Crystal & Symmetry & Theory & Reflectance at 450 nm [%] & Reflectance at 550 nm [%] & Reflectance at 633 nm [%] & Reflectance at 650 nm [%] \\
\hline
Sc$_{5}$Mg$_{2}$Pt$_{2}$In & P4/mbm & r2SCAN meta-GGA & 48 & 50 & 49 & 49 \\
Mg$_{2}$Fe$_{3}$Ge & P6$_{3}$/mmc & r2SCAN meta-GGA & 54 & 55 & 55 & 55 \\
Ca8MgPd2 & C2/m & r2SCAN meta-GGA & 54 & 69 & 73 & 74 \\
Zr$_{2}$Pd$_{5}$Pt & Pbam & r2SCAN meta-GGA & 68 & 63 & 61 & 60 \\
MgVNi$_{6}$ & P4/mmm & r2SCAN meta-GGA & 68 & 70 & 71 & 72 \\
Y$_{3}$PtSi$_{3}$ & C2/m & r2SCAN meta-GGA & 43 & 43 & 42 & 42 \\
ordered YSe$_{0.2}$S$_{0.8}$ & C2/m & r2SCAN meta-GGA & 37 & 72 & 82 & 83 \\
ordered In$_{0.5}$Ga$_{0.5}$ & Pmmm & r2SCAN meta-GGA & 91 & 91 & 90 & 90 \\
CaAgAl$_{3}$ & Cmcm & r2SCAN meta-GGA & 58 & 55 & 55 & 54 \\
Y$_{2}$NbMnSi$_{2}$ & P$\bar{4}$m2 & r2SCAN meta-GGA & 48 & 47 & 44 & 44 \\
ordered Mg$_{3}$In$_{0.75}$Al$_{0.25}$ & P4/mmm & r2SCAN meta-GGA & 84 & 81 & 83 & 84 \\
Mg$_{2}$AlSn & I4/mmm & r2SCAN meta-GGA & 77 & 76 & 79 & 77 \\